Calculated properties

- antiperovskite AlNSc3: r2SCAN unit-cell volume 85.40 Å³, number of formula units Z 1
- breithauptite (NiSb) (P63/mmc): vdW-DF2 unit-cell volume (4 atoms) 80.82 Å³
- Br6MnTa (P-31m, trigonal): r²SCAN+U unit cell volume (Z = 1) 256.6 Å³
- TmPO4 (I41/amd): MS2 unit cell volume (Z = 4) 273.8 Å³
- In2Al4AsSb5 (P3m1): r2SCAN cell volume V (12 atoms) 361.6 Å³
- AlBP2 (Pmn21, orthorhombic): rev-vdW-DF2 volume of the unit cell (8 atoms) 126.7 Å³
- Pt3SnTe8 (C2/m, monoclinic): rev-vdW-DF2 volume of the conventional unit cell 636.6 Å³, number of formula units Z 2, volume per atom 26.52 Å³
- C10InN20Zn9 (P1, triclinic): SCAN unit-cell volume 1062 Å³, number of formula units Z 2